First-principles data

## Rh2VTi (#123)
DFT (r2SCAN) results
unit cell volume (4 atoms): 56.46 Å³

## MoTiWS6 (#8)
PBE+D3(BJ) results
unit cell volume (Z = 2): 313.0 Å³
volume per atom: 17.39 Å³

## Pd3Sr2 (#64)
DFT (r2SCAN) results
unit cell volume: 468.4 Å³
number of formula units Z: 4

## ordered Ga0.5Al0.5As (#156)
DFT-PBE results
conventional cell volume: 95.14 Å³
number of atoms in the cell: 4

## Ir2Li5 (#127)
r²SCAN+rVV10 results
conventional cell volume: 206.2 Å³
number of formula units Z: 2
volume per atom: 14.73 Å³

## Nb2BaO6 (#12)
DFT-PBEsol results
volume of the conventional unit cell: 278.2 Å³
number of formula units Z: 2
volume per atom: 15.46 Å³

## ScBe13 (Fm-3c)
DFT (r2SCAN) results
conventional cell volume (112 atoms): 1010 Å³

## HfLi2Br6 (#162)
HSE06+D3 results
unit cell volume: 221.8 Å³
number of atoms in the cell: 9